Calculated properties

formula & space group & system & theory & result \\
\hline
Dy₂Zn(SO₄)₂(TeO₃)₂ & P1̄, no. 2 & at a temperature of 300 K & r2SCAN meta-GGA & median group velocity vg of the heat carriers 2.3 km/s \\
Ba2YBiO6 & R-3 & at 300 K & r2SCAN meta-GGA & median group velocity vg of the heat carriers 1.7 km/s \\
Y₂Co(SO₄)₂(TeO₃)₂ & P1̄, no. 2 & at a temperature of 300 K & r2SCAN+U & median group velocity vg of the heat carriers 2.4 km/s \\
calcium zirconium trioxide & Cmcm, no. 63 & at a temperature of 300 K & r2SCAN meta-GGA & v_median of heat carriers along the axis of smallest κ 2.4 km/s; median lifetime of heat-carrying phonons along the direction of lowest thermal conductivity 6.1 ps \\